First-principles data

1. monoclinic hafnium oxide, In hopping between interstitial positions, q = +1: HSE06 barrier to migration along the (1 0 0) plane 2.13 eV
2. zircon-type hafnium silicate, N hopping between interstitial positions, q = +3: r2SCAN ΔE_m for 3D migration 2.48 eV
3. zincblende zinc sulfide, diffusion of the O_S-V_S complex, q = 0: r2SCAN ΔE_m for 3D migration 2.76 eV
4. TiO2, Ar migration by the interstitial mechanism, anatase, charge 0: RPA+ on r2SCAN's orbitals (remark: this method missed its lab check) ΔE_m for three-dimensional migration 0.59 eV